DFT results

* gadolinium vanadate (I4$_{1}$/a): r²SCAN elastic constant C$_{16}$ 25.5 GPa
* dysprosium cobalt silicide Dy$_{2}$CoSi$_{2}$ (C2/m): r²SCAN elastic constant C$_{11}$ 173 GPa, elastic constant C$_{12}$ 71.6 GPa, elastic constant C$_{13}$ 48.4 GPa, elastic constant C$_{22}$ 201 GPa, elastic constant C$_{23}$ 50.2 GPa, elastic constant C$_{33}$ 204 GPa
* YNiGa4 (Cmcm): r²SCAN elastic constant C$_{44}$ 44.4 GPa, elastic constant C$_{55}$ 68.9 GPa, elastic constant C$_{66}$ 50.9 GPa
* intermetallic Ag$_{6}$AuZn$_{2}$ (C2/m): r²SCAN elastic constant C$_{44}$ 43.6 GPa, elastic constant C$_{55}$ 34.0 GPa, elastic constant C$_{66}$ 40.2 GPa, elastic constant C$_{15}$ -27.7 GPa, elastic constant C$_{25}$ 5.0 GPa, elastic constant C$_{35}$ 16.8 GPa
* intermetallic Sc$_{2}$MoMn$_{3}$ (C2/m): r²SCAN elastic constant C$_{46}$ 9.4 GPa
* intermetallic La$_{2}$YAg$_{2}$ (P4/mbm): r²SCAN elastic constant C$_{11}$ 62.0 GPa, elastic constant C$_{12}$ 53.1 GPa, elastic constant C$_{13}$ 40.1 GPa, elastic constant C$_{33}$ 70.2 GPa, elastic constant C$_{44}$ 17.8 GPa, elastic constant C$_{66}$ 13.6 GPa
* Al2GeS4 (C2/m): r²SCAN elastic constant C$_{11}$ 103 GPa, elastic constant C$_{12}$ 44.6 GPa, elastic constant C$_{13}$ 36.8 GPa, elastic constant C$_{22}$ 146 GPa, elastic constant C$_{23}$ 29.7 GPa, elastic constant C$_{33}$ 163 GPa
* calcium scandium selenide CaSc$_{2}$Se$_{4}$ (Cmcm): r²SCAN elastic constant C$_{11}$ 130 GPa, elastic constant C$_{12}$ 39.0 GPa, elastic constant C$_{13}$ 35.4 GPa, elastic constant C$_{22}$ 106 GPa, elastic constant C$_{23}$ 46.6 GPa, elastic constant C$_{33}$ 108 GPa
* terbium oxyhydroxide (P2$_{1}$/m): r²SCAN elastic constant C$_{44}$ 46.7 GPa, elastic constant C$_{55}$ 55.4 GPa, elastic constant C$_{66}$ 83.6 GPa, elastic constant C$_{15}$ 5.9 GPa, elastic constant C$_{25}$ 9.1 GPa, elastic constant C$_{35}$ -8.6 GPa
* intermetallic BaMg$_{5}$Zn$_{2}$ (Immm): r²SCAN elastic constant C$_{11}$ 38.0 GPa, elastic constant C$_{12}$ 31.9 GPa, elastic constant C$_{13}$ 32.4 GPa, elastic constant C$_{22}$ 68.8 GPa, elastic constant C$_{23}$ 13.5 GPa, elastic constant C$_{33}$ 63.2 GPa
* intermetallic Ta$_{2}$Ni$_{3}$Pt$_{2}$ (C2/m): r²SCAN elastic constant C$_{44}$ 134 GPa, elastic constant C$_{55}$ 93.2 GPa, elastic constant C$_{66}$ 134 GPa, elastic constant C$_{15}$ -15.5 GPa, elastic constant C$_{25}$ 7.0 GPa, elastic constant C$_{35}$ 1.2 GPa
* intermetallic Ta$_{2}$Mn$_{3}$Al (P6$_{3}$/mmc): r²SCAN elastic constant C$_{11}$ 306 GPa, elastic constant C$_{12}$ 49.6 GPa, elastic constant C$_{13}$ 52.3 GPa, elastic constant C$_{33}$ 315 GPa, elastic constant C$_{44}$ 112 GPa